Crystal, Space group, Functional, Result
intermetallic Fe4CoPd15, "P4/mmm, no. 123", r²SCAN, n(Fe 3d) per atom summed over filled states 6.3; EF-referenced center of mass of the occupied Fe 3d partial DOS -4.11 eV; n(Co 3d) per atom summed over filled states 7.5; EF-referenced center of mass of the occupied Co 3d partial DOS -2.66 eV; n(Pd 4d) per atom summed over filled states 9.3; EF-referenced center of mass of the occupied Pd 4d partial DOS -2.96 eV
intermetallic Ti3Pd2In3, "Immm, no. 71", r²SCAN, n(Ti 3d) per atom summed over filled states 2.8; EF-referenced center of mass of the occupied Ti 3d partial DOS -1.65 eV; n(Pd 4d) per atom summed over filled states 9.3; EF-referenced center of mass of the occupied Pd 4d partial DOS -3.45 eV; n(In 5s) per atom summed over filled states 1.1; EF-referenced center of mass of the occupied In 5s partial DOS -6.34 eV